Simulation summary

With DFT (PBEsol), we obtain for 4H-SiC [P63mc] a unit cell volume of 82.63 Å³ and a number of atoms in the cell of 8.
With PET-OMAD-S (machine-learned potential), we obtain for rhombohedral mercury bismuth arsenide HgBiAs [R3m] a unit cell volume (hexagonal axes, 9 atoms) of 245.6 Å³.